With r²SCAN, we obtain for MgPd₅Se (P4/mmm, tetragonal) a Re(ε) at 633 nm of -10 and an imaginary part of the dielectric constant at a wavelength of 633 nm of 19.
Calculations on ZrAl₂Ge (I4/mmm, tetragonal) with r²SCAN yield a Re(ε) at 633 nm of 13 and an imaginary part of the dielectric constant at a wavelength of 633 nm of 33.
With r²SCAN, we obtain for Au6SiBi2 (Fm-3m) a Re(ε) at 633 nm of -13 and an imaginary part of the dielectric constant at a wavelength of 633 nm of 27.
With r²SCAN, we obtain for Fe2CuAl2 (R-3m) a Re(ε) at 633 nm of 2.4 and an imaginary part of the dielectric constant at a wavelength of 633 nm of 21.
With r²SCAN, we obtain for MgIn (P4/mmm, tetragonal) a Re(ε) at 633 nm of -29 and an imaginary part of the dielectric constant at a wavelength of 633 nm of 35.
Calculations on Ir₄Au₂B₃ (Amm2, orthorhombic) with r²SCAN yield a Re(ε) at 633 nm of 2.7 and an imaginary part of the dielectric constant at a wavelength of 633 nm of 18.
With r²SCAN, we obtain for SrPtZnGe2 (I-4m2) a Re(ε) at 633 nm of 5.4 and an imaginary part of the dielectric constant at a wavelength of 633 nm of 12.
With r²SCAN, we obtain for LaNbN₂ (Pnma, orthorhombic) a Re(ε) at 633 nm of 0.35 and an imaginary part of the dielectric constant at a wavelength of 633 nm of 9.6.